Computed values

rhombohedral Sn<sub>7</sub>S<sub>6</sub>Se [R-3] | GGA-PBEsol | volume of the unit cell (hexagonal axes, 42 atoms) 1009 Å³ | volume per atom 24.02 Å³